{"formula": "Co5Pt", "sg": "P-62m", "xc": "r2SCAN meta-GGA", "ρ × λ (worst axis) [×10⁻¹⁶ Ω m²]": 8.93, "degree of spin polarization of the current [%]": 50}
{"formula": "Ti4Al3", "sg": "P6_3/m, #176", "case": "(0001) face, 11.2 Å film", "xc": "DFT-LDA", "remark": "doubtful: it includes the strain energy of another functional's geometry", "surface energy γ [J m-2]": 2.00}
{"formula": "Rb2TcCl4F2", "sg": "C2/m, #12", "xc": "r²SCAN+rVV10", "number of 2p electrons per fluorine atom in filled states": 5.6, "occupied F 2p band center relative to the valence band maximum [eV]": -3.77}
{"formula": "Na2(OH)I", "sg": "P2_1/m, #11", "xc": "r2SCAN meta-GGA", "H quadrupolar coupling magnitude [MHz]": 0.308, "highest ν_NQR(H) [MHz]": 0.232, "EFG tensor eigenvalue Vzz for I [×10²¹ V/m²]": -13.3, "(Vxx − Vyy)/Vzz at the I site": 0.12, "I quadrupolar coupling magnitude [MHz]": 222, "highest ν_NQR(I) [MHz]": 66.3}
{"formula": "Sr2Pt2In", "sg": "C2/c", "xc": "r2SCAN meta-GGA", "single-crystal elastic constant C46 [GPa]": 2.4}
{"formula": "Ta6Al7", "sg": "R-3m, #166", "xc": "r2SCAN meta-GGA", "ωp [eV]": 3.64, "RMS Fermi velocity [×10⁵ m/s]": 3.52, "ρλ [×10⁻¹⁶ Ω m²]": 14.1, "smallest principal plasma frequency [eV]": 3.20, "maximum Drude plasma frequency [eV]": 3.84, "resistivity–mean free path product along the best axis [×10⁻¹⁶ Ω m²]": 12.9}
{"formula": "Y3Ag3TiSe8", "sg": "R-3m", "xc": "r²SCAN+rVV10", "single-crystal elastic constant C11 [GPa]": 110, "single-crystal elastic constant C12 [GPa]": 38.8, "single-crystal elastic constant C13 [GPa]": 42.3, "single-crystal elastic constant C33 [GPa]": 72.2, "single-crystal elastic constant C44 [GPa]": 9.3, "single-crystal elastic constant C14 [GPa]": -4.0}
{"formula": "K2TlPdF6", "sg": "C2/m, #12", "xc": "r2SCAN meta-GGA", "ΔEf [eV per atom]": -2.22}
{"formula": "Sr2Au3Bi", "sg": "Fmmm", "case": "(113) surface", "xc": "r2SCAN meta-GGA", "surface energy γ [J m-2]": 0.55}
{"formula": "MgTlF3 fluoroperovskite", "case": "at 8 GPa", "xc": "r2SCAN meta-GGA", "static k value": 12.3}
{"formula": "PbBi2Te4/platinum disulfide bilayer", "xc": "r²SCAN+rVV10", "interface binding energy [meV/Å²]": 13.9, "separation between the two sheets [Å]": 3.51, "interface dipole barrier [eV]": -0.103}
{"formula": "CrAu2", "sg": "Fmmm", "xc": "DFT-LDA", "atomic volume [A^3/atom]": 15.4}
{"formula": "Ca2La4As3N2", "sg": "I4/mmm, #139", "xc": "r²SCAN+rVV10", "average Bader volume of Ca [Å3]": 16.0, "average Bader volume of La [Å3]": 22.1, "average Bader volume of As [Å3]": 42.5, "average Bader volume of N [Å3]": 17.4}
{"formula": "half-Heusler NbIrGe", "xc": "WC", "me* [m_0]": 0.22}
{"formula": "HfAlON glass (27.2 at.% Hf, 11.1 at.% Al, 43.2 at.% O and 18.5 at.% N)", "xc": "r²SCAN+rVV10", "remark": "a learned potential made the glass", "amorphous limit of thermal conductivity (Cahill–Pohl) at 300 K [W m-1 K-1]": 1.0, "Cahill–Pohl κ_min in the high-temperature limit [W m-1 K-1]": 1.2, "longitudinal wave velocity [km/s]": 5.24, "transverse elastic wave velocity [km/s]": 2.83}
{"formula": "Mg3Nb6O11", "sg": "P-3m1, #164", "case": "+1.5% biaxial strain in the (10-10) plane", "xc": "DFT (PBEsol)", "elastic strain energy [meV per atom]": 5.341, "direction-averaged in-plane stress σip (positive for tension) [GPa]": 5.109}